Computed values

At the PBEsol+DMFT at 600 K with a fixed double counting, paramagnetic level, NiPd7 (space group Fm-3m, cubic) shows a PM-state E_gap (DMFT) of 0.0 eV, a largest DMFT instantaneous on-site magnetic moment (z component) of 1.06 Bohr magnetons and a maximum persistent local magnetic moment along one axis in the paramagnetic state (DMFT) of 0.84 Bohr magnetons. According to PBEsol+DMFT, Y2Pd2O5 (space group P42/m) has a max. long-lived d moment (PM state) of 0.006 Bohr magnetons and a max. d-shell μ_inst of 0.868 Bohr magnetons. According to PBE0, Na2In2SiS6 (space group Cc, monoclinic) (geometry: r2SCAN) has a calculated minimum direct band gap of 4.16 eV. Experiment gives Na2In2SiS6 (Cc) a band gap of 3.27 eV (monoclinic). At the r2SCAN+U+rVV10 level, Sr2CuO2I2 (space group I4/mmm, tetragonal) shows a calculated minimum direct band gap of 1.12 eV and a calculated energy gap including spin-orbit interaction of 0.70 eV. According to r²SCAN, a (001)-oriented surface of BeAlSiO4(OH) (space group P21/c, monoclinic) (terminated by H over O) has a filled surface-state position with respect to the VB maximum of 1.28 eV, an unoccupied surface-state position below the conduction band edge of 0.74 eV and a direction-averaged surface stress (tensile positive) of 1.3 N/m. At the r2SCAN+U level, Sr12Zn2Co6O25 (space group C2/m, monoclinic) shows an average QTAIM charge of Sr of 1.60 e, an average QTAIM charge of Zn of 1.30 e, an average QTAIM charge of Co of 1.65 e and an average QTAIM charge of O of -1.27 e. At the CAM-B3LYP+SOC level, LuScCF2 (space group C2/m, monoclinic) shows a calculated band gap of 4.44 eV. At the r2SCAN+rVV10 with HSE06 band edges level, copper-site iron (Fe(Cu)) in Cu2InAlTe4 (space group I-4, tetragonal) (2c position, (x, y, z) = (0, 0.5, 0.25)) shows a ZPL energy for electron capture by the +1 charge state of 0.93 eV, a relaxation energy for electron capture in charge state +1 of 0.10 eV, a PL band maximum ħω_max for radiative capture of a CBM electron in charge state +1 of 0.84 eV and a PL FWHM (300 K, electron capture, initial charge +1) of 0.17 eV. At the r2SCAN+rVV10 level, K4Np3TiS8 (space group R-3m) shows a m(Np) of 3.58 Bohr magnetons and a m(Ti) of 1.02 Bohr magnetons. According to HSE, selenium-site bromine (Br(Se)) in monoclinic As2Se3 (on the 4e position, fractional coordinates 0.13, 0.62, 0.6) has a ZPL (h⁺ capture at q = 0) of 1.13 eV, a relaxation energy for hole capture in charge state 0 of 0.50 eV, a ⟨ħω⟩ (h⁺ capture, initial q = 0) of 12 meV, a lower bound on the electron–phonon coupling strength (Huang–Rhys S) for hole capture at defect charge 0 of 41.6, a classical barrier height Eb for nonradiative h⁺ capture at q = 0 of 0.20 eV and a photoluminescence peak energy for radiative recombination of a valence-band hole with the defect in charge state 0 of 0.63 eV. At the r2SCAN+rVV10 with HSE06 band edges level, calcium-site europium (Eu(Ca)) in Ba2CaTe3 (space group P-3m1, trigonal) shows a donor level (0/+1) above Ev of 0.56 eV and a donor ionization energy (0/+1) of 1.62 eV. At the r²SCAN level, Mg5Rh2AgBi2 (space group P4/mbm, tetragonal) shows a 400–700 nm absorption cross section per volume of a sphere in water in the small-particle limit of 16 μm²/μm³ and a 700–1350 nm absorption cross section per volume of a sphere in water in the small-particle limit of 3.6 μm²/μm³. According to r²SCAN, Mg3MoN4 (space group Pmn21, orthorhombic) has a modulus of rigidity of 60 GPa and a modulus of elasticity in tension of 155 GPa. At the r2SCAN+rVV10 with HSE06 band edges level, aluminum-site chromium (Cr(Al)) in CdAlSbTe (space group R3m, rhombohedral) shows a donor level (0/+1) above Ev of 0.13 eV, a donor ionization energy (0/+1) of 1.65 eV, an acceptor ionization energy (-1/0) of 0.85 eV, an acceptor level (-1/0) below Ec of 0.93 eV, a double acceptor level (-2/-1) above Ev of 1.56 eV and a double acceptor level (-2/-1) below Ec of 0.22 eV. At the r²SCAN level, Mn6NiRh (space group P4/mmm, tetragonal) shows a B0 of 115 GPa. At the r²SCAN level, a (10-12)-oriented surface of Hf5Ge3 (space group P63/mcm, hexagonal) shows a surface energy γ of 1.86 J/m^2. According to r²SCAN, BaRhPdSb2 (space group P4/nmm, tetragonal) has an average volume per atom of 23.8 Å^3/atom. At the r²SCAN level, NiP3 on β-Ga2O3(100) shows an interfacial energy γ of 1.68 J/m^2. According to r²SCAN, Ag3RuF6 (space group P21/c, monoclinic) has an energy above the hull (EAH) of 41 meV atom⁻¹, a cohesive energy (E_coh) of 3.48 eV per atom and a theoretical density of 6.32 g/cm3. At the r²SCAN level, a (100)-oriented surface of BeCdGe2As4 (space group I-4, tetragonal) (terminated by a half-occupied layer of As over As, from the bulk band edges) shows a conduction band minimum below the vacuum level of 4.28 eV. At the r2SCAN+rVV10 level, NaLiGaI3 (space group P21/m, monoclinic) shows an average QTAIM charge of Na of 0.88 e, an average QTAIM charge of Li of 0.89 e, an average QTAIM charge of Ga of 0.56 e and an average QTAIM charge of I of -0.77 e. According to r²SCAN, La2TaPt3Si4 (space group P-4m2, tetragonal) has a density of states at the Fermi level with spin-orbit coupling of 0.34 per eV per atom and a SOC-corrected cohesive energy of 5.97 eV per atom. According to r2SCAN+rVV10, PtTeSe/WSe2 bilayer has an interlayer binding energy per unit area of 16.2 meV/Å², a vertical distance between the layers of 3.48 angstrom and an interface dipole of 0.150 eV. According to r2SCAN+rVV10, C18H14N4 (space group P-1, triclinic) has a B/G of 2.32, a speed of sound (longitudinal) of 4.08 km/s, a transverse sound velocity of 2.14 km/s, a Debye velocity of 2.39 km/s, a T_Debye of 336 K and a minimum lattice thermal conductivity of 1.0 W m⁻¹ K⁻¹.